DFT results

Calculations on Cu2SrO2 in I4_1/amd with PBE+D3 yield a volume of the unit cell of 289.8 Å³ and a number of formula units Z of 4.